Calculated properties

VO [Cmcm], transition: Néel by HSE06 fit to orders → mean-field Néel temperature by the fit to orders in HSE06 1646 K, Curie-Weiss temperature by the fit to orders in HSE06 -2681 K, magnon bandwidth by the fit to orders in HSE06 344 meV, magnon speed by the fit to orders in HSE06 86.4 km/s